DFT results

With DFT (PBE), we obtain for ordered Mg0.2Zn0.8O (Cm) a cell volume of 246.9 Å³ and a number of atoms in the cell of 20.

With DFT (r2SCAN), we obtain for Rh2NiAg3 (C2/m) a unit-cell volume (12 atoms) of 180.5 Å³ and a volume per atom of 15.04 Å³.